| crystal | space group | system | method | remark | result |
|---|---|---|---|---|---|
| VW | Imma, No. 74 | - | r2SCAN | - | optical reflectivity R at 450 nm 57 %; optical reflectivity R at 550 nm 55 %; optical reflectivity R at 633 nm 58 %; optical reflectivity R at 650 nm 59 % |
| Fe₂Co₃Pt | P1̄, No. 2 | - | r2SCAN | - | density of states at the Fermi energy 0.63 per eV per atom |
| As impurity on the Si site at the interface between C54-phase TiSi₂(010) and Si(001) | - | 1.35 × 10¹⁴ atoms per square centimeter | HSE06 | an idealized interface; the same calculation in r2SCAN failed its lab check | change in the conduction-band Schottky barrier with dopant segregation (doped − undoped) 0.00 eV |
| Ni₂InS₃ | Pc, No. 7 | - | r2SCAN | - | slope of ln(magnetic moment) vs. ln(volume) 1.22; K 67.6 GPa |
| Sc3NbAl8 | R3m | - | r2SCAN | - | 11 component of the elastic stiffness tensor in Voigt notation 229 GPa; 12 component of the elastic stiffness tensor in Voigt notation 45.1 GPa; 13 component of the elastic stiffness tensor in Voigt notation 50.0 GPa; 33 component of the elastic stiffness tensor in Voigt notation 221 GPa; 44 component of the elastic stiffness tensor in Voigt notation 96.2 GPa; 14 component of the elastic stiffness tensor in Voigt notation 5.1 GPa |
| CdThMo3O12 | P63/m | - | r2SCAN | - | Bader partial charge averaged over Cd sites 1.43 e; Bader partial charge averaged over Th sites 2.99 e; Bader partial charge averaged over Mo sites 2.75 e; Bader partial charge averaged over O sites -1.06 e |
| HfTa₅Mo₄ | P4/mmm, No. 123 | - | r2SCAN | - | free-carrier plasma frequency 5.65 eV; root-mean-square Fermi velocity 4.86 ×10⁵ m/s; resistivity–mean free path product (ρλ) 8.29 ×10⁻¹⁶ Ω m²; minimum unscreened plasma frequency 3.77 eV; largest principal plasma frequency 6.39 eV; electrical resistivity times electron mean free path (ρ·λ) for transport along the best axis 6.45 ×10⁻¹⁶ Ω m² |
| Pd3Zn2In | P4/mmm | - | PET-MAD-S 1.6 (machine-learned potential) | - | formation enthalpy -0.57 eV/atom |
| Sr3Pd2Zn9 | Immm | - | r2SCAN | - | ⟨V_Bader⟩(Sr) 18.6 Å^3; ⟨V_Bader⟩(Pd) 22.2 Å^3; ⟨V_Bader⟩(Zn) 19.5 Å^3 |
| C18H28Br2O2 | P-1 | - | r²SCAN+rVV10 | - | Br 4p orbital occupancy per atom 5.0; band center ε_4p − E_VBM of occupied Br states -2.91 eV |
| AgAuCl₄ (silver tetrachloroaurate) | C2/c, No. 15 | Ag_Au center | HSE06 | further charges may be stable | ε(0/1-) − E_v 1.19 eV; E_c − ε(0/1-) 0.59 eV |
| CdGaSbS | R3m, No. 160 | holes in the valence band | HSE06+SOC | - | (PF/τ)_max (300 K) 3.5 ×10¹⁰ W/(m K² s); (PF/τ)_max (600 K) 9.5 ×10¹⁰ W/(m K² s); (PF/τ)_max (900 K) 19 ×10¹⁰ W/(m K² s) |